Computed values

| compound | symmetry | method | result |
|---|---|---|---|
| Zr₅TiZn₆ | #65 | DFT-r2SCAN | unit cell volume (24 atoms) 428.2 Å³ |
| Ni₂AuPb | #123 | DFT-HSE06 | unit cell volume (4 atoms) 60.76 Å³ |
| cesium hexaiodostannate(IV) | #225 | MACE-MPA-0 (machine-learned potential) | unit cell volume 1735 Å³; number of formula units Z 4; volume per atom 48.20 Å³ |
| rock-salt cadmium(II) oxide | - | DFT-r2SCAN | unit cell volume 104.2 Å³; number of atoms in the cell 8 |